At the r²SCAN+rVV10 level, the rubidium sodium magnesium bromide RbNaMg2Br6 (C2/c, no. 15) shows a cell volume of 1370 Å³ and a number of formula units Z of 4.

According to DFT (r2SCAN), the calcium nickel germanide Ca2Ni3Ge2 (C2/m, no. 12) has a cell volume of 247.0 Å³ and a number of formula units Z of 2.

According to hybrid DFT (HSE06), CsCl-type LaCd (Pm-3m) has a cell volume of 61.56 Å³ and a number of formula units Z of 1.

At the DFT (r2SCAN) level, SnSi7C3Ge5 (R3m, no. 160) shows a cell volume (hexagonal axes, Z = 3) of 851.9 Å³.